Calculated properties

Crystal & Symmetry & System & Functional & E$_{g}$ (G0W0/HSE06) [eV] & Smallest direct QP gap between same-spin bands from one-shot GW on HSE06 [eV] & Exchange splitting of the conduction band minimum from G0W0 on top of HSE06 [eV] & Energy separation between spin-up and spin-down valence band maxima from one-shot GW on HSE06 [eV] \\
\hline
F4 Fe1 Zn1 & Cmmm, No. 65 & start: HSE06 & G₀W₀@HSE06 & 4.78 & 5.15 & 0.00 & 0.00 \\
Co1 Cr1 F6 & P$\bar{1}$, No. 2 & start: HSE06 & G₀W₀@HSE06 & 3.87 & 3.90 & 4.01 & 2.03 \\
spinel CoFe$_{2}$O$_{4}$ & Fd$\bar{3}$m, No. 227 & start: HSE06 & G₀W₀@HSE06 & 2.32 & 3.29 & 2.12 & 0.97 \\
rock-salt CoO & Fm-3m & start: HSE06 & G₀W₀@HSE06 & 3.72 & 4.69 & 0.00 & 0.00 \\
NiCr2S4 & C2/m & start: HSE06 & G₀W₀@HSE06 & 1.53 & 1.72 & 0.75 & 0.09 \\
Fe1 O4 P1 & I$\bar{4}$, No. 82 & start: HSE06 & G₀W₀@HSE06 & 6.53 & 6.57 & 0.00 & 0.00 \\
Al1 Co1 Fe1 O4 & Imma, No. 74 & start: HSE06 & G₀W₀@HSE06 & 3.29 & 4.19 & 1.82 & 0.90 \\
NaLi2MoF6 & R3 & start: HSE06 & G₀W₀@HSE06 & 7.34 & 7.73 & 0.35 & 4.76 \\